With r2SCAN+rVV10, we obtain for HgAs2S4 [C2/m] an energy above hull of 59 meV/atom, a cohesive energy of 2.87 eV/atom, a density of 5.04 g/cm³ and a formation energy with spin-orbit coupling of -0.135 eV/atom.
Calculations on Hf3Zr3ZnBi2 [P-62m] with r²SCAN yield an electrons per atom (filled shells, Hf 5d) of 3.2, a band centre from the Fermi level (filled shells, Hf 5d) of -1.55 eV, an electrons per atom (filled shells, Zr 4d) of 3.2, a band centre from the Fermi level (filled shells, Zr 4d) of -1.58 eV, an electrons per atom (filled shells, Zn 3d) of 9.9 and a band centre from the Fermi level (filled shells, Zn 3d) of -7.25 eV.